Calculated properties

Bi2OSe2 (P4/nmm) / vdW-DF-cx / unit-cell volume: 238.0 Å³ / number of formula units Z: 2
cubic SrNbO3 / TM / unit cell volume: 66.09 Å³ / number of formula units Z: 1
DyFeO3 (Pnma) / DFT-r2SCAN / unit cell volume: 223.4 Å³ / number of formula units Z: 4
HfTiNb6 (Cmmm) / DFT-PBEsol / cell volume V (16 atoms): 284.2 Å³